{"compound": "Ag2IrCl6", "space_group": "No. 148", "method": "r2SCAN+rVV10", "unit cell volume (hexagonal axes, 27 atoms) [Å³]": 599.4}